[HSE06 + SOC] Sr2Pb (Pnma, no. 62), holes in the valence band: Seebeck coefficient α for a doping density of 1e+18/cm³ at 600 K = -66 μV/K, Seebeck coefficient α for a doping density of 1e+19/cm³ at 600 K = 223 μV/K, Seebeck coefficient α for a doping density of 1e+20/cm³ at 600 K = 143 μV/K, Seebeck coefficient α for a doping density of 1e+21/cm³ at 600 K = 39 μV/K